Computed values

Calculations on C$_3$H$_9$ClSn [No. 11] (at 1 GPa) with HSE06+D3 yield an average electron effective mass of 0.58 mₑ.